First-principles data

Calculations on Sb6SeS5 (P1) (at 2 GPa) with TASK yield a density of electronic states g(E) within roughly 0.4 eV on either side of the Fermi level of 0.093 states/eV per atom.

With r²SCAN, we obtain for Na3Li4Sn2 (P-3m1) a ⟨V_Bader⟩(Na) of 11.2 Å³, a ⟨V_Bader⟩(Li) of 4.5 Å³ and a ⟨V_Bader⟩(Sn) of 73.0 Å³.

With r²SCAN, we obtain for MnCoSi2 (P4/mmm) a Mn local moment of -0.12 Bohr magnetons and a Co local moment of 0.30 Bohr magnetons.

Calculations on Ta4C2N (P63/mmc) with r²SCAN+rVV10 yield a mass density of 14.80 g/cm^3, an energy above the convex hull of competing phases of 79 meV per atom, a crystal binding energy relative to isolated atoms of 8.51 eV/atom and a N(EF) of 0.29 per eV per atom.

With r²SCAN, we obtain for a neutral indium-site vacancy in Ti2InC (P63/mmc) (indium chemical potential at its upper limit) a formation energy without structural relaxation of 2.60 eV and a total magnetic moment change ΔM of 0.0 Bohr magnetons.

With r²SCAN, we obtain for Fe3Pd (Fm-3m) a ΔE for the lowest-energy site swap of two unlike atoms of -0.38 eV.

Calculations on CsZnF4 (C2/c) with r²SCAN yield an E_form of -2.36 eV/atom.

Calculations on Ta2Mo8AlNi (P-1) with r²SCAN+rVV10 yield a density of electronic states g(E) within roughly 0.4 eV on either side of the Fermi level of 0.838 states/eV per atom.

Calculations on CoNi2Zn8 (Immm) with r²SCAN yield a Ni quadrupolar coupling magnitude of 4.29 MHz and a highest pure quadrupole resonance frequency of nickel of 2.15 MHz.

With r²SCAN, we obtain for Cs2HfS3 (Cmcm) an E_form of -1.77 eV/atom.

With r²SCAN, we obtain for V2PtN (R-3m) a spectral width of the hyperbolic regime of 0.00 eV and a mean imaginary part of the interband dielectric function from 800 to 2500 nm of 45.

Experimentally, InGaZnO4 (R-3m) has a band gap of 3.5 eV (single crystal). Calculations on InGaZnO4 (IGZO) (R3m) with HISS yield a theoretical largest eigenvalue gap in the neighborhood of the Fermi level of 4.123 eV and a theoretical HOMO-LUMO gap of 4.123 eV.

Calculations on Ca2CrO3(PO4) (Cm) with r²SCAN+U and HSE06 yield a maximum longitudinal piezoelectric stress coefficient of 0.55 C/m², a max. longitudinal piezo coefficient d of 14.6 pC/N, a largest shear piezoelectric modulus d of 40.6 pC/N, a hydrostatic piezoelectric strain coefficient (magnitude) of 1.9 pC/N, an effective g33 along the optimum direction of 140 mV m/N and a highest thickness coupling coefficient k_t² of 2.4 %.

Calculations on Na2S2O7 (disodium disulfate) (P-1) with r²SCAN yield a Froehlich coupling parameter of the electron polaron of 3.73, a polaron binding energy for electrons of 183 meV, a polaron-renormalized electron effective mass of 1.3 mₑ, a Fröhlich electron-phonon coupling parameter for holes of 13.0 and a mean energy of the longitudinal polar phonons of 47 meV.

With r²SCAN+rVV10, we obtain for MgO(100) (Fm-3m) covered by BaNb7O9(001) (P4/mmm) a minimum interfacial distance of 2.17 Å and an interface dipole Δ of 0.192 eV.

With phonons alone in r²SCAN, at 300 K, we obtain for Cu3Ga3Al (P-3m1) a r2SCAN electron mean free path at 300 K of 12.6 nm.

Calculations on Cd5BeSSe5 (P3m1) with PET-MAD-S 1.6 (machine-learned potential) (remark: without LO-TO splitting) yield a highest-frequency Γ mode without LO–TO splitting of 546 cm^-1.

With r²SCAN, we obtain for FeGeSi30 (P1) a total magnetic moment per atom of 0.00 μB/atom.

With r²SCAN+U+rVV10, we obtain for FrTi2Cl7 (P21/m) a Ti-site μ_spin magnitude (incl. SOC) of 0.79 Bohr magnetons.

Calculations on RhSbP (P21/c) (absolute temperature 600 K) with r²SCAN yield a force from third-order IFCs as % of that from second-order IFCs at classical thermal displacements of 19, a percentage contribution of four-phonon processes to the scattering of heat-carrying phonons of 5 and a percentage of lattice thermal conductivity from wave-like tunnelling of 1.

Calculations on Pb5Se4Te (I4/mmm) with PET-OMat-S (machine-learned potential) yield an E_form of -0.52 eV/atom.

With r²SCAN, we obtain for Mg2GaBi (P4/mmm) an unscreened intraband plasma energy of 7.57 eV, a lowest bare plasma energy over all polarisations of 7.51 eV, a lowest plasmon excitation energy of 12.99 eV, a −Re(ε)/Im(ε) at a wavelength of 633 nm of 0.61, a total solar absorptance of an opaque surface of 24 % and a daylight transmittance of a 10 nm film of 19 %.

Calculations on EuPSe3 (P21/c) (absolute temperature 600 K) with r²SCAN+rVV10 yield a median mean free path of heat-carrying phonons of 14 nm, a median group velocity of heat-carrying phonons of 1.8 km s⁻¹ and a median phonon lifetime (heat-carrying modes) of 7.1 ps.

With r²SCAN, we obtain for AgGa (Pmmn) a DOS at EF of 0.25 per eV per atom.